Calculated properties

We ran hybrid DFT (HSE06) on WVNb (I4mm, tetragonal) and found that its cell volume V (Z = 2) is 93.11 Å³.
We ran DFT (r2SCAN) on Ir2Ag5 (C2/m) and found that its cell volume V is 231.2 Å³ and its number of formula units Z is 2.
We ran rev-vdW-DF2 on WSSe (Pm, monoclinic) and found that its cell volume V is 231.8 Å³ and its number of formula units Z is 4.
We ran DFT (r2SCAN) on Sc2GeSe (R-3m, rhombohedral) and found that its cell volume V (hexagonal axes, Z = 3) is 250.8 Å³.
When TaNiSr2O6 (I4/m, tetragonal) is calculated with DFT (r2SCAN), the cell volume V is 240.0 Å³ and the number of atoms in the cell is 20.
When Bi2Gd (C2/m, monoclinic) is calculated with DFT (r2SCAN), the cell volume V is 363.5 Å³, the number of formula units Z is 4 and the volume per atom is 30.29 Å³.
When Al4Os3Co (Im-3m, cubic) is calculated with DFT (LDA), the cell volume V is 203.6 Å³ and the number of formula units Z is 2.
When delta-SnAu is calculated with LAK, the cell volume V is 99.96 Å³ and the number of atoms in the cell is 4.
When FeRuTe4 (P2/m, monoclinic) is calculated with WC, the cell volume V is 132.0 Å³, the number of formula units Z is 1 and the volume per atom is 22.00 Å³.
When Al4CuNi (P4/mmm, tetragonal) is calculated with PET-OMat-S (machine-learned potential), the cell volume V (6 atoms) is 93.71 Å³ and the volume per atom is 15.62 Å³.
We ran r²SCAN+rVV10 on ZnCd2Li6Si3Se12 (Pmn2_1, orthorhombic) and found that its cell volume V (48 atoms) is 1113 Å³.
We ran SevenNet-l3i5 (machine-learned potential) on W2ZnY2Pb2O12 (R-3, rhombohedral) and found that its cell volume V (hexagonal axes) is 758.2 Å³, its number of atoms in the cell is 57 and its volume per atom is 13.30 Å³.
We ran r²SCAN+rVV10 on TaBaO2N (Pmc2_1, orthorhombic) and found that its cell volume V (10 atoms) is 139.1 Å³.
We ran hybrid DFT (HSE06) on AuCo3Ca2 (R-3m, rhombohedral) and found that its cell volume V (hexagonal axes) is 333.4 Å³ and its number of formula units Z is 3.
When ScLiTe2 (R3m, rhombohedral) is calculated with DFT (PBE), the cell volume V (hexagonal axes, 12 atoms) is 409.1 Å³.
When Zr3HgRb2O8 (R3m, rhombohedral) is calculated with DFT (r2SCAN), the cell volume V (hexagonal axes) is 761.9 Å³ and the number of formula units Z is 3.
We ran SCAN on L12 YAl3 and found that its cell volume V (4 atoms) is 76.30 Å³ and its volume per atom is 19.07 Å³.
When ordered Al0.5In0.5Sb (P-4m2, tetragonal) is calculated with MS2, the cell volume V is 127.4 Å³ and the number of atoms in the cell is 4.
We ran DFT (r2SCAN) on Cd2LiNaF6 (R3, rhombohedral) and found that its cell volume V (hexagonal axes) is 389.4 Å³, its number of formula units Z is 3 and its volume per atom is 12.98 Å³.
When pyrochlore Ru2Nd2O7 is calculated with DFT (r2SCAN), the cell volume V (Z = 8) is 1118 Å³.
When Zn2SiO4-I is calculated with r²SCAN+D3, the cell volume V (hexagonal axes, 126 atoms) is 1551 Å³ and the volume per atom is 12.31 Å³.
We ran DFT (r2SCAN) on InGaPSb (P-4m2) and found that its cell volume V (8 atoms) is 217.6 Å³.
We ran DFT (r2SCAN) on LaNi2As2 (P4/nmm) and found that its cell volume V is 170.3 Å³ and its number of atoms in the cell is 10.
We ran HSE06+D3(BJ) on ZnSb2Te (R3m, rhombohedral) and found that its cell volume V (hexagonal axes, Z = 3) is 351.8 Å³ and its volume per atom is 29.32 Å³.
We ran MACE-MPA-0 (machine-learned potential) on WMn3O6 (R-3, rhombohedral) (remark: not the ground state) and found that its cell volume V (hexagonal axes, Z = 6) is 774.5 Å³.
We ran hybrid DFT (HSE06) on Al2In3SbTe6 (C2/m, monoclinic) and found that its cell volume V is 721.5 Å³, its number of atoms in the cell is 24 and its volume per atom is 30.06 Å³.
We ran r²SCAN+rVV10 on cubic CdCsCl3 and found that its cell volume V (5 atoms) is 142.8 Å³.
We ran RPBE on Cu6PtNi (Fm-3m, cubic) and found that its cell volume V is 409.0 Å³, its number of formula units Z is 4 and its volume per atom is 12.78 Å³.
We ran hybrid DFT (HSE06) on ZnY2BaO5 (Pnma, orthorhombic) and found that its cell volume V (36 atoms) is 496.1 Å³.
When Pt2CuAl (P4/mmm) is calculated with DFT (r2SCAN), the cell volume V is 55.05 Å³ and the number of atoms in the cell is 4.
We ran DFT (r2SCAN) on ScPO4 (I-4, tetragonal) and found that its cell volume V (12 atoms) is 260.2 Å³ and its volume per atom is 21.68 Å³.
We ran r²SCAN+rVV10 on Tl3CsTe2 (P3m1, trigonal) and found that its cell volume V is 236.1 Å³, its number of formula units Z is 1 and its volume per atom is 39.35 Å³.